First-principles data

crystal  symmetry  system  functional  remark  result
Cmcm Ta3N5 (001)/R-3m NaTmS2 (0001) stack  -  -  r2SCAN+rVV10 with HSE06 band edges  4f levels left out  ΔE_v (Ta3N5 relative to NaTmS2) 0.63 eV; ΔE_c (Ta3N5 relative to NaTmS2) -0.30 eV
C9H10AsNO4  P-1  -  r2SCAN+rVV10  -  B/G 2.38; longitudinal sound velocity 3.57 km s⁻¹; transverse elastic wave velocity v_t 1.85 km s⁻¹; average speed of sound 2.08 km s⁻¹; T_D 290 K; amorphous limit of the lattice thermal conductivity 0.89 W/m·K
VMnRu4Si2  R-3m  -  r2SCAN + SOC  -  vanadium orbital moment m_orb for S ∥ c -0.008 μ_B; μ_orb of V (spins ∥ a) -0.008 μ_B
thenardite-type cadmium orthosilicate  -  holes  r2SCAN + SOC  -  Seebeck coefficient at 600 K and a carrier concentration of 1e+18 cm⁻³ 842 uV/K; Seebeck coefficient at 600 K and a carrier concentration of 1e+19 cm⁻³ 644 uV/K; Seebeck coefficient at 600 K and a carrier concentration of 1e+20 cm⁻³ 446 uV/K; Seebeck coefficient at 600 K and a carrier concentration of 1e+21 cm⁻³ 256 uV/K
LiSb3O4Cl2  Amm2  biaxial ε_∥ = +1%, (100) plane  MACE-MPA-0 (machine-learned potential)  without LO-TO splitting  highest-frequency Γ mode without LO–TO splitting 549 cm⁻¹
tungsten diarsenide  C2/m  biaxial ε_∥ = -1.2%, (010) plane  DFT-HSE06  -  calculated bandgap energy 0.00 eV
Al3LaSi  I4mm  -  DFT-r2SCAN  -  calculated bandgap energy 0.00 eV
C2H8N10O2  P21/c  -  r2SCAN+rVV10  -  effective mass of holes at 10° to the ab-plane normal 3.6 m0; hole effective mass at 10 degrees from the crystallographic a direction 5.4 m0
Mg15Si  P-6m2  neutral Mg vacancy defect (site 4 of 5), 48-atom cell, Si-rich growth conditions  DFT-PBEsol  -  E_form 0.66 eV
SnRh5LaP2  P4/mmm  -  DFT-r2SCAN  -  total DOS at the Fermi energy calculated with SOC 0.40 per eV per atom
Pd4LaSb  Cmmm  -  DFT-r2SCAN  -  interband part of Im ε(ω) at a photon energy of 3 eV 10; interband part of Im ε(ω) at a photon energy of 5 eV 6.2
GeAsTeSe glass (atomic ratio Ge:As:Te:Se = 41:20:31:8)  -  -  r2SCAN+rVV10  a learned potential made the glass; this method failed its lab check; its conductivities tend to be low  harmonic (Allen-Feldman) thermal conductivity at 100 K 0.151 W/m·K; harmonic (Allen-Feldman) thermal conductivity at 150 K 0.159 W/m·K; harmonic (Allen-Feldman) thermal conductivity at 200 K 0.163 W/m·K; harmonic (Allen-Feldman) thermal conductivity at 250 K 0.164 W/m·K; harmonic (Allen-Feldman) thermal conductivity at 400 K 0.166 W/m·K; harmonic (Allen-Feldman) thermal conductivity at 500 K 0.167 W/m·K
La4AsP2O  Cmcm  -  r2SCAN+rVV10  -  Fermi-level DOS projected onto La 5d orbitals (per eV per La atom) 0.66; Fermi-level DOS projected onto La 4f orbitals (per eV per La atom) 0.052; Fermi-level DOS projected onto As 4s orbitals (per eV per As atom) 0.004; Fermi-level DOS projected onto As 4p orbitals (per eV per As atom) 0.050; Fermi-level DOS projected onto P 3p orbitals (per eV per P atom) 0.046; Fermi-level DOS projected onto O 2p orbitals (per eV per O atom) 0.049
Rh2SrP2  P3221  -  DFT-r2SCAN  -  valence-band hole effective mass within the ab plane 1.3 m0; hole effective mass along the c axis 0.49 m0
LuNi5  P6/mmm  (0001) surface  DFT-r2SCAN  on the LuNi2 side of (0001), next to Lu and Ni  activation barrier E_a for H2O(ads) dissociation calculated with the r2SCAN functional 0.40 eV; DFT-r2SCAN transition-state energy for bond cleavage in H2O -0.442 eV; DFT-r2SCAN energy of side-by-side H2O dissociation products -2.52 eV
FeCeGe3  I4mm  -  DFT-r2SCAN  -  C_abs/V of a small sphere in water (400–700 nm) 12 μm²/μm³; C_abs/V of a small sphere in water (700–1350 nm) 4.4 μm²/μm³